DFT results

intermetallic Mg$_3$Ir (space group No. 62), Mössbauer signal from 193Ir nuclei / r²SCAN / isomer shift against Ir metal (Ir): 1.25 mm/s
indium tungsten oxide (In$_6$WO$_{12}$) (space group No. 148), valence-band holes / HSE06 + SOC (remark: The holes are so heavy that they may hop rather than move in bands, which the calculation assumes) / Seebeck coefficient at 900 K (doping 1e+18 per cm³): 918 μV/K / Seebeck coefficient at 900 K (doping 1e+19 per cm³): 720 μV/K / Seebeck coefficient at 900 K (doping 1e+20 per cm³): 522 μV/K / Seebeck coefficient at 900 K (doping 1e+21 per cm³): 325 μV/K
CaSnCl6 (space group R-3) / r²SCAN / shear modulus (Hill average): 13.74 GPa / Young's modulus (Hill average): 34.31 GPa / elastic constant C11: 37.73 GPa / elastic constant C12: 8.80 GPa / elastic constant C13: 17.45 GPa
aramayoite (BiAg$_3$Sb$_2$S$_6$) / r²SCAN / mean Bader basin volume (Ag): 20.9 Å³ / mean Bader basin volume (Bi): 22.6 Å³ / mean Bader basin volume (Sb): 22.5 Å³ / mean Bader basin volume (S): 24.9 Å³
Y$_2$Si$_2$O$_7$ (space group No. 62) / r²SCAN / strongest infrared line: 952 cm-1 / strongest infrared line's intensity: 1016 km/mol / total infrared intensity: 8742 km/mol / highest polar longitudinal frequency: 1075 cm-1
barium gallium aluminum germanide (Ba$_3$GaAlGe$_2$) (space group No. 44) / r²SCAN / superconducting temperature at other mu star (0.10): 0.23 K / superconducting temperature at other mu star (0.16): 0.00 K
Bi(0001) bonded to MgF$_2$(110) (rutile structure) / r2SCAN+rVV10 / spacing: 2.49 Å
strontium tantalum niobium fluoride (Sr$_2$TaNbF$_{14}$) (space group No. 6) / HSE06+BSE / binding energy of the lowest direct exciton: 3.052 eV / energy of the lowest bright exciton: 5.567 eV / refractive index at 589 nm with excitons: 1.631
Si$_{0.814}$N$_{0.186}$:H glass (30 at.% H, mass density 2.088 g cm⁻³) / r2SCAN+rVV10 (remark: a learned potential made the glass) / Cahill-Pohl minimum thermal conductivity at 300 K: 1.1 W/(m K) / Cahill-Pohl minimum thermal conductivity at high temperature: 1.4 W/(m K) / longitudinal speed of sound: 6.78 km/s / transverse speed of sound: 3.89 km/s
yttrium zinc indium oxide (YZn$_3$InO$_6$) (space group No. 160) / SevenNet-l3i5+D3(BJ) (machine-learned potential) / volume: 13.6 Å³/atom
B2 CdLu / r²SCAN / shear modulus: 33.9 GPa / Young's modulus: 87.3 GPa / Poisson ratio: 0.29 / density: 9.87 g/cm³ / hydrostatic bulk modulus: 68.6 GPa / universal anisotropy index: 2.0
intermetallic LaRhZn (space group No. 62) / r²SCAN / elastic constant (C44): 26.9 GPa / elastic constant (C55): 30.8 GPa / elastic constant (C66): 40.0 GPa
C14H20N4S (space group P21) / r2SCAN+rVV10 / energy above hull: 169 meV/atom / cohesive energy: 4.60 eV/atom / density: 1.35 g/cm³
zirconium chromium vanadium carbide (ZrCrV$_4$C$_2$) (space group No. 38), 1 + 1 superlattice / r²SCAN / computed band gap: 0.00 eV
intermetallic La$_2$Ir$_2$In (space group No. 71) / r²SCAN / interband ε2 (3 eV): 17 / interband ε2 (5 eV): 8.1
lutetium magnesium zirconium nitride (Lu$_2$MgZrN$_4$) (space group No. 139) / r²SCAN / formation energy: -1.82 eV/atom